Calculated properties

crystal, space group, system, theory, remark, result, observed
HgCu₂GeSTe₃, Cm, -, r2SCAN meta-GGA, -, unit-cell parameter a 8.501 Å; cell parameter along the b axis 8.543 Å; lattice parameter c 7.133 Å; D_calc 6.432 g/cm³; mean nearest-neighbor separation 2.450 Å; cell angle beta (conventional cell) 125.7 degrees, -
AlNi₇, Fm-3m, -, r2SCAN meta-GGA, -, unit-cell parameter a 7.007 Å; D_calc 8.455 g/cm³; mean nearest-neighbor separation 2.477 Å, -
ordered Mo₀.₂₅W₀.₇₅S₂, Imm2, uniaxially strained by -0.5% along [100], r2SCAN+D3(BJ), -, unit-cell parameter a 3.153 Å; cell parameter along the b axis 24.76 Å; lattice parameter c 5.496 Å; D_calc 6.995 g/cm³; mean nearest-neighbor separation 2.401 Å; minimum first-shell distance around W 2.398 Å, -
Sn₃Pb₃S₂Se₄, P-3m1, -, r2SCAN meta-GGA, -, unit-cell parameter a 4.262 Å; lattice parameter c 20.91 Å; D_calc 6.854 g/cm³; mean nearest-neighbor separation 3.000 Å, -
CsKUBr6, F-43m, -, DFT (PBEsol), -, unit-cell parameter a 10.88 Å; D_calc 4.580 g/cm³; mean nearest-neighbor separation 2.991 Å, -
cubic EuF₂, -, -, vdW-DF2, -, unit-cell parameter a 5.949 Å, "a = 5.8 Å (fluorite, 298 K)"
ordered Ge₀.₄Si₀.₆, R3m, -, r2SCAN meta-GGA, -, unit-cell parameter a 3.907 Å; lattice parameter c 47.83 Å; D_calc 3.617 g/cm³; mean nearest-neighbor separation 2.382 Å, -
AlB2-type TaB₂, P6/mmm, -, r2SCAN meta-GGA, -, unit-cell parameter a 3.091 Å; lattice parameter c 3.304 Å; D_calc 12.30 g/cm³; mean nearest-neighbor separation 2.000 Å; average distance from Ta to its 12 nearest neighbors 2.432 Å, "a = 3.078, c = 3.265 Å (AlB2 type), density = 12.4 g/cm³ (ceramic, bulk density)"
chalcopyrite CuGaTe2, I-42d, -, PBE+D3, -, unit-cell parameter a 6.005 Å; lattice parameter c 11.982 Å, "a = 6.016, c = 11.927 Å (chalcopyrite)"
CoMgK₂H₆, P-3m1, -, r2SCAN meta-GGA, -, unit-cell parameter a 5.770 Å; lattice parameter c 4.820 Å; D_calc 2.001 g/cm³; mean nearest-neighbor separation 1.868 Å; minimum first-shell distance around K 2.719 Å; maximum first-shell bond length around potassium 2.906 Å, -
ordered Ga₀.₆Al₀.₄Sb, R3m, -, r2SCAN meta-GGA, -, unit-cell parameter a 4.352 Å; lattice parameter c 53.22 Å; D_calc 4.975 g/cm³; mean nearest-neighbor separation 2.660 Å, -
ZnSn₂PbTe₄, P4mm, at 8 GPa, r2SCAN meta-GGA, -, unit-cell parameter a 4.255 Å; lattice parameter c 11.97 Å; D_calc 7.818 g/cm³; mean nearest-neighbor separation 2.908 Å; minimum first-shell distance around Sn 2.879 Å; maximum first-shell bond length around tin 3.186 Å, -
AgAlO2, Pna21, "Sb substituting for Al, 1 in 8", HSE06 hybrid DFT, -, unit-cell parameter a 5.497 Å; cell parameter along the b axis 7.172 Å; lattice parameter c 5.378 Å; mean dopant–neighbour distance over the 4 closest atoms 2.001 Å; lattice volume change on a per-atom basis 2.670 %, -
ordered PbZr₀.₅Ti₀.₅O₃, Cm, -, HSE06 hybrid DFT, -, unit-cell parameter a 5.969 Å; cell parameter along the b axis 5.796 Å; lattice parameter c 7.957 Å; D_calc 7.835 g/cm³; mean nearest-neighbor separation 2.005 Å; cell angle beta (conventional cell) 90.46 degrees, -
Co2Ge3, C2/c, -, r2SCAN meta-GGA, -, unit-cell parameter a 10.64 Å; cell parameter along the b axis 5.025 Å; lattice parameter c 6.583 Å; D_calc 7.625 g/cm³; mean nearest-neighbor separation 2.290 Å; cell angle beta (conventional cell) 123.8 degrees, -
FeCrNb₄B₄, P4/m, -, DFT (PBEsol), -, unit-cell parameter a 5.864 Å; lattice parameter c 3.239 Å; D_calc 7.792 g/cm³; mean nearest-neighbor separation 2.155 Å, -
ordered Sc₀.₄In₀.₄Ga₀.₂N, Immm, "Cd dopant on a Sc site, substitution level 1/6", r2SCAN meta-GGA, -, unit-cell parameter a 3.169 Å; cell parameter along the b axis 4.656 Å; lattice parameter c 15.89 Å; mean dopant–neighbour distance over the 6 closest atoms 2.365 Å; lattice volume change on a per-atom basis 1.638 %, -
β-AuTi₃, -, -, r2SCAN meta-GGA, -, unit-cell parameter a 5.085 Å; D_calc 8.603 g/cm³; mean nearest-neighbor separation 2.617 Å, a = 5.097 Å (A15)
TiNb2Ga4, I4/mmm, -, r2SCAN meta-GGA, -, unit-cell parameter a 6.488 Å; lattice parameter c 5.534 Å; D_calc 7.308 g/cm³; mean nearest-neighbor separation 2.658 Å; minimum nearest-neighbour distance 2.608 Å, -
InBi, P-6m2, -, r2SCAN meta-GGA, "doubtful: the k-mesh, or the interpolation on it, may be too coarse", unit-cell parameter a 3.401 Å; lattice parameter c 5.943 Å; mean nearest-neighbor separation 3.401 Å, -
ZrGe, Fm-3m, -, r2SCAN meta-GGA, -, unit-cell parameter a 5.471 Å; D_calc 6.646 g/cm³; mean nearest-neighbor separation 2.736 Å; shortest interatomic distance involving Zr 2.736 Å, -
WNb₃O₈, Pm-3m, -, r2SCAN meta-GGA, -, unit-cell parameter a 4.955 Å; D_calc 8.062 g/cm³; mean nearest-neighbor separation 2.118 Å; minimum first-shell distance around W 2.104 Å; maximum first-shell bond length around tungsten 2.104 Å, -
IrCo, I41/amd, -, DFT (PBEsol), -, unit-cell parameter a 3.618 Å; lattice parameter c 7.414 Å; D_calc 17.19 g/cm³; mean nearest-neighbor separation 2.558 Å; minimum nearest-neighbour distance 2.558 Å, -
BeO, Pm-3n, -, r2SCAN meta-GGA, -, unit-cell parameter a 4.649 Å; D_calc 2.480 g/cm³; mean nearest-neighbor separation 1.644 Å; minimum first-shell distance around O 1.644 Å; maximum first-shell bond length around oxygen 1.644 Å, BeO (P63mc): density = 3.03 g/cm³ (293 K)